{"formula": "IrP2", "sg": "Pbca", "xc": "r²SCAN", "unit cell volume (Z = 8) [Å³]": 362.9}
{"formula": "monoclinic SnGe4Pb", "sg": "C2, No. 5", "xc": "revPBE", "volume of the unit cell [Å³]": 614.2, "number of atoms in the cell": 24}
{"formula": "D011 NiAl3", "xc": "r²SCAN", "unit cell volume [Å³]": 229.1, "number of atoms in the cell": 16}
{"formula": "SrAgAu", "sg": "P-6m2", "xc": "r²SCAN", "unit-cell volume (3 atoms) [Å³]": 77.64}
{"formula": "ZrTi3Co4Ni4Zn4", "sg": "I222", "xc": "GGA-PBEsol", "volume of the conventional unit cell [Å³]": 392.6, "number of formula units Z": 2}
{"formula": "Na2CoS2", "sg": "Ibam", "xc": "PET-OMat-S (machine-learned potential)", "cell volume (20 atoms) [Å³]": 397.6}
{"formula": "trigonal Cd4SSe2Te", "sg": "P3m1, No. 156", "xc": "r²SCAN", "cell volume V (8 atoms) [Å³]": 236.7, "volume per atom [Å³]": 29.59}
{"formula": "tetragonal AgAlSnTe4", "sg": "I-4, No. 82", "xc": "PET-OMat-S+D3(BJ) (machine-learned potential)", "volume of the conventional unit cell [Å³]": 451.4, "number of formula units Z": 2, "volume per atom [Å³]": 32.24}
{"formula": "cubic Y4Ge3", "sg": "I-43d, No. 220", "xc": "r²SCAN", "unit cell volume (Z = 4) [Å³]": 692.4}
{"formula": "tetragonal W5RuIr4", "sg": "P4/mmm, No. 123", "xc": "GGA-PBEsol", "cell volume [Å³]": 146.9, "number of atoms in the cell": 10}
{"formula": "tetragonal AgInV2O6", "sg": "P4/mmm, No. 123", "xc": "GGA-PBEsol", "unit cell volume (Z = 1) [Å³]": 106.7, "volume per atom [Å³]": 10.67}
{"formula": "cubic Ti4C3N", "sg": "Pm-3m, No. 221", "xc": "GGA-PBE", "cell volume (8 atoms) [Å³]": 80.10, "volume per atom [Å³]": 10.01}